{"formula": "Au3BiS4", "sg": "I-42m", "xc": "PET-OMAD-S (machine-learned potential)", "lowest zone-center optical phonon frequency (negative if imaginary) [cm⁻¹]": 14.00}
{"formula": "ordered AlP0.5Sb0.5", "sg": "Pmc2_1", "case": "-1.2% [001] uniaxial strain", "xc": "PBEsol", "lowest zone-center optical phonon frequency (negative if imaginary) [cm⁻¹]": 48.91}
{"formula": "LuGaAl2O6", "sg": "R3m", "xc": "r2SCAN+D3(BJ)", "lowest zone-center optical phonon frequency (negative if imaginary) [cm⁻¹]": 91.26, "mean high-frequency relative permittivity": 3.605, "long-wavelength index of refraction (isotropic average)": 1.899, "birefringence n_∥ − n_⊥ relative to the optic axis": -0.050}
{"formula": "Bi2Ti4O11", "sg": "C2/m", "case": "(001) in-plane biaxial strain of -2%", "xc": "PBEsol", "lowest zone-center optical phonon frequency (negative if imaginary) [cm⁻¹]": 12.73}
{"formula": "BeCdSeTe", "sg": "Pmm2", "xc": "LDA", "lowest zone-center optical phonon frequency (negative if imaginary) [cm⁻¹]": 65.86}
{"formula": "wurtzite CdTe", "sg": "P6_3mc", "xc": "LDA", "lowest zone-center optical phonon frequency (negative if imaginary) [cm⁻¹]": 26.59}
{"formula": "CoNi5", "sg": "P4/mmm", "case": "-0.8% [110] uniaxial strain", "xc": "MEAM (force field)", "lowest zone-center optical phonon frequency (negative if imaginary) [cm⁻¹]": 107.2}
{"formula": "Zr2Ru", "sg": "P-3m1", "xc": "PBEsol", "lowest zone-center optical phonon frequency (negative if imaginary) [cm⁻¹]": 108.0}
{"formula": "SrIrNiB2", "sg": "I-4m2", "xc": "HSE06", "lowest zone-center optical phonon frequency (negative if imaginary) [cm⁻¹]": 104.9}
{"formula": "Al2NP", "sg": "R3m", "xc": "rev-vdW-DF2", "lowest zone-center optical phonon frequency (negative if imaginary) [cm⁻¹]": 150.2}
{"formula": "Pt2AuZn3", "sg": "P4/mmm", "case": "at 3 GPa", "xc": "HISS", "lowest zone-center optical phonon frequency (negative if imaginary) [cm⁻¹]": 49.99}
{"formula": "NbPd2", "sg": "Immm", "xc": "HSE03", "lowest zone-center optical phonon frequency (negative if imaginary) [cm⁻¹]": 134.7}